Crystal; Symmetry; Theory; Remark; Result
ZnSn2As3; Cc; DFT (r2SCAN); -; conventional cell volume (24 atoms) 656.4 Å³
Pd4Cu5; I4/mmm; DFT (r2SCAN); -; conventional cell volume (Z = 2) 236.3 Å³
NbRu2Al; Fm-3m; r²SCAN+D3(BJ); -; unit cell volume (16 atoms) 230.2 Å³
Ba2BiGeS5; Cmc21; r²SCAN+rVV10; -; cell volume V (36 atoms) 965.9 Å³
zinc-blende cadmium selenide; -; bond-order (force field); -; "volume of the unit cell (Z = 4) 220.8 Å³; volume per atom 27.60 Å³"
HfZr3Se8; P-3m1; GFN1-xTB (tight binding); doubtful: it relaxed to a cell whose proportions differ from the given one's by over 8%; "unit cell volume (12 atoms) 296.7 Å³; volume per atom 24.73 Å³"
Mg2Y4GeSb3; Amm2; DFT-PBEsol; -; unit-cell volume (Z = 2) 496.9 Å³
CaZnUO5; I4/mmm; DFT (r2SCAN); -; "unit-cell volume 494.7 Å³; number of atoms in the cell 32"
copper indium telluride (CuInTe2); I-42d; DFT (r2SCAN); -; "unit cell volume 485.1 Å³; number of atoms in the cell 16; volume per atom 30.32 Å³"
AlNbBr8; Cmcm; r²SCAN+rVV10; -; "conventional cell volume 1264 Å³; number of formula units Z 4"
Li3Y2Fe5Te10; C2/m; DFT (r2SCAN); -; "conventional cell volume 1003 Å³; number of formula units Z 2"
Ti6BSi2; P-62m; DFT-PBEsol; -; "unit cell volume 128.5 Å³; number of formula units Z 1; volume per atom 14.28 Å³"
Ga2AlN2As; P3m1; MACE-MPA-0 (machine-learned potential); -; unit cell volume (6 atoms) 86.31 Å³
InGa7As8; F-43m; r²SCAN+rVV10; -; "unit cell volume (64 atoms) 1484 Å³; volume per atom 23.18 Å³"
germanium difluoride (GeF2); P2_12_12_1; PET-MAD-S 1.6 (machine-learned potential); -; "unit cell volume 200.8 Å³; number of formula units Z 4"
lithium oxide (Li2O); Pn-3m; RPBE; -; "conventional cell volume (Z = 2) 78.26 Å³; volume per atom 13.04 Å³"
TlPtF3; Pm-3m; DFT (r2SCAN); -; "conventional cell volume 83.20 Å³; number of formula units Z 1; volume per atom 16.64 Å³"
PbCd9Be10Te20; I-4; r²SCAN+rVV10; -; "cell volume V 2254 Å³; number of atoms in the cell 80; volume per atom 28.17 Å³"
copper aluminum ditelluride (CuAlTe2); I-42d; hybrid DFT (HSE06); -; "unit cell volume 442.7 Å³; number of formula units Z 4"
Ti8N7; Fmmm; DFT (r2SCAN); -; cell volume (Z = 4) 604.2 Å³
Ta2O5; Cmmm; PET-OMat-S+D3(BJ) (machine-learned potential); -; unit cell volume (14 atoms) 196.0 Å³
half-Heusler ZrRuTe; -; hybrid DFT (HSE06); -; "cell volume V 244.4 Å³; number of formula units Z 4; volume per atom 20.37 Å³"
lead tetraborate (PbB4O7); Pmn2_1; B3LYP; -; "volume of the conventional unit cell 211.0 Å³; number of atoms in the cell 24"
TcPO5; C2/c; DFT (r2SCAN); -; "volume of the conventional unit cell 801.4 Å³; number of formula units Z 8"
CsKH2O2; P1; DFT (r2SCAN); -; unit-cell volume (6 atoms) 101.1 Å³
CoPd3GeSi3; Pm; PET-OMat-S (machine-learned potential); -; "unit cell volume (8 atoms) 116.4 Å³; volume per atom 14.55 Å³"
BaSb2P; C2/m; SOGGA11; doubtful: it relaxed to a cell whose proportions differ from the given one's by over 8%; volume of the conventional unit cell (Z = 4) 511.8 Å³
RbAg3S2; C2/m; DFT (r2SCAN); -; "unit cell volume 557.5 Å³; number of atoms in the cell 24"
Na5TbMo4O16; I4_1/a; DFT (r2SCAN); -; "volume of the conventional unit cell (Z = 4) 1473 Å³; volume per atom 14.16 Å³"
LiAg7Hg3Sn4TcTe8Se8; P1; r²SCAN+rVV10; -; "unit cell volume (Z = 1) 958.4 Å³; volume per atom 29.95 Å³"
Ca6Zn2As2Se5; R-3m; r²SCAN+rVV10; -; "unit cell volume (hexagonal axes) 1080 Å³; number of formula units Z 3"
calcium gallate (CaGa2O4); Fd-3m; r²SCAN+rVV10; -; unit cell volume (Z = 8) 651.1 Å³